Calculations on P6/mmm YbSi2(11-20) on Fm-3m PaAs(100) with r2SCAN+rVV10 yield a work of separation of 1.58 J/m², a shortest distance across of 2.82 Å and a contact potential of 0.71 eV.
With r2SCAN with spin–orbit coupling, we obtain for valence-band holes in hexagonal La$_3$CuGeS$_7$ [#173] a Seebeck coefficient at 600 K (doping 1e+18 per cm³) of 709 μV/K, a Seebeck coefficient at 600 K (doping 1e+19 per cm³) of 511 μV/K, a Seebeck coefficient at 600 K (doping 1e+20 per cm³) of 314 μV/K and a Seebeck coefficient at 600 K (doping 1e+21 per cm³) of 124 μV/K.
Calculations on tetragonal ScNi$_2$Ga$_2$ [#139] with r2SCAN yield an energy of formation of -0.5 eV per atom.
With r2SCAN+rVV10, we obtain for triclinic C$_3$H$_{10}$N$_{10}$O [#2] a distance to the next valence band of 0.09 eV.